Calculated properties

PtTa₂S₄Se₂ (space group C2/m), +1.2% uniaxial strain along [010] by OFR2 -> density of states within about 0.2 eV of the Fermi level 0.140 states/eV per atom
Zr5TiIr6 (space group C2/m) by r2SCAN meta-GGA -> reflectance (450 nm) 51 %, reflectance (550 nm) 51 %, reflectance (633 nm) 52 %, reflectance (650 nm) 52 %
CoSi₂(111) (Fm-3m) deposited on Sb₂Te₃(0001) (R-3m) by r2SCAN+rVV10 -> shortest distance across 2.66 Å, interface dipole 0.80 eV
LiAm(CO₃)₂ (space group C2/c) by r2SCAN meta-GGA -> hole mass (at 12° from a) 9.2 m_e, hole mass (along b) 14 m_e, hole mass (at 12° from the normal to the ab plane) 39 m_e